DFT results

Q: What does r²SCAN+rVV10 give for Pd2AuTe4 (space group C2/m)?
A: The stiffness coefficient c46 is -2.8 GPa.

Task: estimate the r2SCAN result for SrAg6F8 (space group R-3).
Answer: stiffness coefficient c15 8.1 GPa

Task: estimate the r2SCAN result for ZrTaSn (space group I4/mmm).
Answer: stiffness coefficient c11 164 GPa, stiffness coefficient c12 146 GPa, stiffness coefficient c13 93.5 GPa, stiffness coefficient c33 253 GPa, stiffness coefficient c44 49.3 GPa and stiffness coefficient c66 141 GPa

Q: What does r²SCAN+rVV10 give for monoclinic InSbSe (space group Cm)?
A: The stiffness coefficient c44 is 26.0 GPa, the stiffness coefficient c55 is 18.3 GPa, the stiffness coefficient c66 is 21.7 GPa, the stiffness coefficient c15 is 5.1 GPa, the stiffness coefficient c25 is 9.1 GPa and the stiffness coefficient c35 is -0.5 GPa.

Task: estimate the r²SCAN+rVV10 result for trigonal TaVCSe2 (space group P3m1).
Answer: stiffness coefficient c11 252 GPa, stiffness coefficient c12 46.6 GPa, stiffness coefficient c13 17.7 GPa, stiffness coefficient c33 67.4 GPa and stiffness coefficient c44 19.5 GPa

Q: What does r2SCAN give for monoclinic Sr3Pd4Si2 (strontium palladium silicide) (space group C2/m)?
A: The stiffness coefficient c46 is -5.4 GPa.

Q: What does r2SCAN give for rhombohedral La-Ru-Ir-Au compound La6RuIr2Au (space group R3)?
A: The stiffness coefficient c15 is -3.9 GPa.

Task: estimate the r2SCAN result for orthorhombic Ti-Ta-Cr compound TiTaCr (space group Imma).
Answer: stiffness coefficient c44 61.4 GPa, stiffness coefficient c55 27.5 GPa and stiffness coefficient c66 57.6 GPa

Q: What does r2SCAN give for tetragonal Zr-Pd-Au compound ZrPd6Au (space group P4/mmm)?
A: The stiffness coefficient c11 is 274 GPa, the stiffness coefficient c12 is 101 GPa, the stiffness coefficient c13 is 158 GPa, the stiffness coefficient c33 is 229 GPa, the stiffness coefficient c44 is 87.9 GPa and the stiffness coefficient c66 is 31.2 GPa.

Q: What does r²SCAN+rVV10 give for C5H9LiO2 (space group P21/c)?
A: The stiffness coefficient c44 is 7.7 GPa, the stiffness coefficient c55 is 5.7 GPa, the stiffness coefficient c66 is 7.0 GPa, the stiffness coefficient c15 is -4.0 GPa, the stiffness coefficient c25 is -0.3 GPa and the stiffness coefficient c35 is 0.0 GPa.

Task: estimate the r²SCAN+rVV10 result for rhombohedral Hg2TeSe (space group R3m).
Answer: stiffness coefficient c11 68.8 GPa, stiffness coefficient c12 38.1 GPa, stiffness coefficient c13 34.3 GPa, stiffness coefficient c33 73.2 GPa, stiffness coefficient c44 10.1 GPa and stiffness coefficient c14 -6.3 GPa

Task: estimate the r²SCAN+rVV10 result for rhombohedral ZnNiTe (zinc nickel telluride) (space group R3m).
Answer: stiffness coefficient c11 131 GPa, stiffness coefficient c12 64.7 GPa, stiffness coefficient c13 11.1 GPa, stiffness coefficient c33 51.6 GPa, stiffness coefficient c44 9.1 GPa and stiffness coefficient c14 2.0 GPa

Q: What does r2SCAN give for monoclinic Sc3ZrO (scandium zirconium oxide) (space group Cm)?
A: The stiffness coefficient c46 is 0.6 GPa.

Task: estimate the r2SCAN result for monoclinic V-Pd-Pt compound VPd5Pt4 (space group C2/m).
Answer: stiffness coefficient c46 -18.5 GPa

Q: What does r2SCAN give for orthorhombic Mn4AlGe (manganese aluminum germanide) (space group Pmc21)?
A: The stiffness coefficient c44 is 39.4 GPa, the stiffness coefficient c55 is 77.5 GPa and the stiffness coefficient c66 is 85.5 GPa.

Q: What does r²SCAN+rVV10 give for monoclinic CsRb2TlBr4 (cesium rubidium thallium bromide) (space group P2/m)?
A: The stiffness coefficient c46 is 7.6 GPa.

Task: estimate the r²SCAN+rVV10 result for triclinic Cd2CP2O6Cl2·5H2O (space group P-1).
Answer: stiffness coefficient c11 70.3 GPa, stiffness coefficient c12 16.5 GPa, stiffness coefficient c13 18.1 GPa, stiffness coefficient c22 62.4 GPa, stiffness coefficient c23 11.7 GPa and stiffness coefficient c33 53.2 GPa

Task: estimate the r2SCAN result for tetragonal Ru-Cu-Al compound RuCu2Al3 (space group P4/mmm).
Answer: stiffness coefficient c11 253 GPa, stiffness coefficient c12 129 GPa, stiffness coefficient c13 108 GPa, stiffness coefficient c33 239 GPa, stiffness coefficient c44 114 GPa and stiffness coefficient c66 115 GPa

Q: What does r²SCAN+U give for orthorhombic NiPd3O6 (nickel palladium oxide) (space group Cmmm)?
A: The stiffness coefficient c44 is 24.0 GPa, the stiffness coefficient c55 is 64.2 GPa and the stiffness coefficient c66 is 78.9 GPa.

Task: estimate the r2SCAN result for triclinic lithium ditungstate (space group P-1).
Answer: stiffness coefficient c24 9.2 GPa, stiffness coefficient c25 4.1 GPa, stiffness coefficient c26 2.1 GPa, stiffness coefficient c34 5.2 GPa, stiffness coefficient c35 -5.9 GPa and stiffness coefficient c36 -7.9 GPa

Q: What does r²SCAN+rVV10 give for triclinic C4H12BN (space group P-1)?
A: The stiffness coefficient c45 is -0.3 GPa, the stiffness coefficient c46 is -1.5 GPa and the stiffness coefficient c56 is 1.0 GPa.

Q: What does r²SCAN+rVV10 give for monoclinic Ba3YSb3 (barium yttrium antimonide) (space group C2/c)?
A: The stiffness coefficient c11 is 62.7 GPa, the stiffness coefficient c12 is 16.9 GPa, the stiffness coefficient c13 is 16.4 GPa, the stiffness coefficient c22 is 63.8 GPa, the stiffness coefficient c23 is 26.9 GPa and the stiffness coefficient c33 is 75.4 GPa.

Q: What does r2SCAN give for hexagonal MgFe6As4 (magnesium iron arsenide) (space group P-6m2)?
A: The stiffness coefficient c11 is 172 GPa, the stiffness coefficient c12 is 76.3 GPa, the stiffness coefficient c13 is 62.5 GPa, the stiffness coefficient c33 is 146 GPa and the stiffness coefficient c44 is 40.0 GPa.

Task: estimate the r2SCAN result for monoclinic Cs4UO2(CO3)3 (space group C2/c).
Answer: stiffness coefficient c44 12.8 GPa, stiffness coefficient c55 9.8 GPa, stiffness coefficient c66 12.2 GPa, stiffness coefficient c15 -6.3 GPa, stiffness coefficient c25 -3.9 GPa and stiffness coefficient c35 -5.6 GPa

Q: What does r²SCAN+rVV10 give for rhombohedral Sn2BiAs (tin bismuth arsenide) (space group R-3m)?
A: The stiffness coefficient c11 is 97.0 GPa, the stiffness coefficient c12 is 39.5 GPa, the stiffness coefficient c13 is 52.7 GPa, the stiffness coefficient c33 is 78.4 GPa, the stiffness coefficient c44 is 41.8 GPa and the stiffness coefficient c14 is 22.6 GPa.

Q: What does r2SCAN give for NbW3 (space group Immm)?
A: The stiffness coefficient c11 is 489 GPa, the stiffness coefficient c12 is 177 GPa, the stiffness coefficient c13 is 177 GPa, the stiffness coefficient c22 is 447 GPa, the stiffness coefficient c23 is 222 GPa and the stiffness coefficient c33 is 443 GPa.

Q: What does r2SCAN give for orthorhombic Ba-In-Al compound Ba2InAl (space group Imm2)?
A: The stiffness coefficient c44 is 18.8 GPa, the stiffness coefficient c55 is 20.0 GPa and the stiffness coefficient c66 is 11.8 GPa.

Q: What does r²SCAN+rVV10 give for hexagonal Ba-Ag-Bi compound BaAgBi (space group P63/mmc)?
A: The stiffness coefficient c11 is 95.5 GPa, the stiffness coefficient c12 is 34.0 GPa, the stiffness coefficient c13 is 21.0 GPa, the stiffness coefficient c33 is 48.4 GPa and the stiffness coefficient c44 is 24.5 GPa.

Task: estimate the r²SCAN+rVV10 result for monoclinic Cd3In2Cl8 (cadmium indium chloride) (space group C2/m).
Answer: stiffness coefficient c11 26.6 GPa, stiffness coefficient c12 13.5 GPa, stiffness coefficient c13 18.8 GPa, stiffness coefficient c22 33.4 GPa, stiffness coefficient c23 19.6 GPa and stiffness coefficient c33 37.9 GPa

Q: What does r2SCAN give for SrCuInS3 (space group P21/m)?
A: The stiffness coefficient c44 is 28.4 GPa, the stiffness coefficient c55 is 32.2 GPa, the stiffness coefficient c66 is 36.0 GPa, the stiffness coefficient c15 is -3.4 GPa, the stiffness coefficient c25 is 0.9 GPa and the stiffness coefficient c35 is 3.7 GPa.

Task: estimate the r2SCAN result for orthorhombic Ba3InAlSi2 (barium indium aluminum silicide) (space group Imm2).
Answer: stiffness coefficient c11 88.7 GPa, stiffness coefficient c12 15.2 GPa, stiffness coefficient c13 19.3 GPa, stiffness coefficient c22 63.1 GPa, stiffness coefficient c23 22.9 GPa and stiffness coefficient c33 65.0 GPa

Task: estimate the r²SCAN+rVV10 result for TiSbS4 (space group C2/m).
Answer: stiffness coefficient c11 37.1 GPa, stiffness coefficient c12 18.3 GPa, stiffness coefficient c13 31.6 GPa, stiffness coefficient c22 127 GPa, stiffness coefficient c23 27.1 GPa and stiffness coefficient c33 108 GPa